Calculated properties

ThHgBiN (P4/nmm, No. 129); DFT (LDA); unit-cell volume: 178.6 Å³; number of atoms in the cell: 8
Rh4Ni3PtGe4 (P-43m, No. 215); optB86b-vdW; unit-cell volume: 180.4 Å³; number of formula units Z: 1
Ti2AlC MAX phase (P63/mmc, No. 194); BEEF-vdW; unit-cell volume (Z = 2): 111.6 Å³; volume per atom: 13.95 Å³
CsSbSe2 (P21/c, No. 14); DFT-HSE06; unit-cell volume: 600.8 Å³; number of atoms in the cell: 16
Bi2PtO6 (P312, No. 149); r2SCAN+rVV10; unit-cell volume: 497.2 Å³; number of atoms in the cell: 36
SiH3F (P21/c, No. 14); rVV10; unit-cell volume (Z = 4): 249.6 Å³
Ta2MnAl3 (R-3m, No. 166); DFT-r2SCAN; unit-cell volume (hexagonal axes): 274.0 Å³; number of formula units Z: 3
Fe4O3F5 (Amm2, No. 38); SevenNet-l3i5 (machine-learned potential); unit-cell volume (Z = 2): 284.1 Å³